Computed values

| Compound | Symmetry | System | Functional | Remark | Result |
|---|---|---|---|---|---|
| beta-Ga2O3 | C2/m | Sn on Ga's site next to interstitial O | HSE06 hybrid DFT | shallow levels aren't counted | highest stable charge state q_max 2 e; minimum stable defect charge q -1 e |
| HZO | Pc | O_i–Si_Hf center, ordered alloy structure | HSE06 hybrid DFT | shallow levels aren't counted | highest stable charge state q_max 2 e |
| monoclinic ZrO2 | P21/c | Cl on O's site next to Ta on Zr's site | HSE06 hybrid DFT | shallow levels aren't counted | highest stable charge state q_max 4 e; minimum stable defect charge q -2 e |
| cadmium telluride | - | v_Cd–v_Cd center | HSE06 hybrid DFT | v_Cd–v_Cd(0) can rearrange into a lower defect; the host may rearrange around v_Cd–v_Cd(0); v_Cd–v_Cd can rearrange into a lower defect; shallow levels aren't counted | highest stable charge state q_max 0 e |